Calculated properties

crystal & space group & method & remark & result \\
\hline
Sr2NiO3 & Immm, No. 71 & PET-OMat-S (machine-learned potential) & - & Hill shear modulus 59.44 GPa; VRH Young's modulus 146.3 GPa; isotropic Poisson ratio (VRH) 0.231; longitudinal sound velocity vl (polycrystalline) 5.644 km s⁻¹; polycrystalline shear wave velocity 3.341 km s⁻¹; ΘD (elastic) 450.2 K \\
sodium zinc antimonide & P63/mmc, No. 194 & PET-MAD-S 1.6 (machine-learned potential) & - & Hill shear modulus 29.26 GPa; VRH Young's modulus 67.78 GPa; elastic stiffness c11 107.1 GPa; elastic stiffness c12 30.72 GPa; elastic stiffness c13 1.81 GPa; elastic stiffness c33 48.41 GPa \\
V6IrNi & Pm-3, No. 200 & MACE-MPA-0 (machine-learned potential) & - & Hill shear modulus 90.03 GPa; VRH Young's modulus 233.0 GPa; elastic stiffness c11 323.1 GPa; elastic stiffness c12 121.5 GPa; elastic stiffness c44 83.47 GPa; isotropic Poisson ratio (VRH) 0.294 \\
TaCr2Co5 & Cmmm, No. 65 & SevenNet-0 (machine-learned potential) & - & Hill shear modulus 55.51 GPa; VRH Young's modulus 152.1 GPa; isotropic Poisson ratio (VRH) 0.370; longitudinal sound velocity vl (polycrystalline) 5.112 km s⁻¹; polycrystalline shear wave velocity 2.323 km s⁻¹; ΘD (elastic) 343.5 K \\
KAlSe2O8 & C2/m, No. 12 & DFT (PBEsol) & - & Hill shear modulus 23.58 GPa; VRH Young's modulus 58.01 GPa; isotropic Poisson ratio (VRH) 0.230; longitudinal sound velocity vl (polycrystalline) 4.454 km s⁻¹; polycrystalline shear wave velocity 2.637 km s⁻¹ \\
Na6O2S & P-31m, No. 162 & MACE-MPA-0 (machine-learned potential) & - & Hill shear modulus 14.43 GPa; VRH Young's modulus 36.50 GPa; elastic stiffness c11 54.94 GPa; elastic stiffness c12 22.29 GPa; elastic stiffness c13 16.54 GPa; elastic stiffness c33 28.08 GPa \\
Fe7Pt9 & I4/mmm, No. 139 & SevenNet-0 (machine-learned potential) & not the ground state & Hill shear modulus 50.79 GPa; VRH Young's modulus 140.3 GPa; elastic stiffness c11 238.3 GPa; elastic stiffness c12 158.1 GPa; elastic stiffness c13 173.8 GPa; elastic stiffness c33 294.4 GPa \\
Be3Zn2SeTe4 & R3m & PET-OMAD-S (machine-learned potential) & - & Hill shear modulus 32.03 GPa; VRH Young's modulus 80.84 GPa; elastic stiffness c11 102.8 GPa; elastic stiffness c12 34.24 GPa; elastic stiffness c13 29.89 GPa; elastic stiffness c33 116.0 GPa \\
Ag2ZnSiSeTe3 & Cm, No. 8 & PET-MAD-S 1.6+D3(BJ) (machine-learned potential) & - & Hill shear modulus 16.91 GPa; VRH Young's modulus 45.59 GPa; isotropic Poisson ratio (VRH) 0.348; longitudinal sound velocity vl (polycrystalline) 3.551 km s⁻¹; polycrystalline shear wave velocity 1.715 km s⁻¹; ΘD (elastic) 189.4 K \\
SrNiBr6 & R-3, No. 148 & PET-OMat-S (machine-learned potential) & - & Hill shear modulus 6.09 GPa; VRH Young's modulus 16.67 GPa; elastic stiffness c11 28.42 GPa; elastic stiffness c12 13.83 GPa; elastic stiffness c13 18.11 GPa; elastic stiffness c33 38.87 GPa \\
Hf3TaSiGe & Ama2 & PET-OMat-S (machine-learned potential) & - & Hill shear modulus 98.57 GPa; VRH Young's modulus 242.0 GPa; Γ-point frequency of the computational cell's topmost phonon branch 347.5 cm⁻¹; energy relative to the ordered C2 structure -3.253 meV/atom; isotropic Poisson ratio (VRH) 0.228; longitudinal sound velocity vl (polycrystalline) 4.763 km s⁻¹ \\
Ti2AgIn & P4/mmm & SevenNet-l3i5 (machine-learned potential) & - & Hill shear modulus 31.06 GPa; VRH Young's modulus 84.77 GPa; elastic stiffness c11 124.2 GPa; elastic stiffness c12 96.81 GPa; elastic stiffness c13 91.51 GPa; elastic stiffness c33 131.6 GPa \\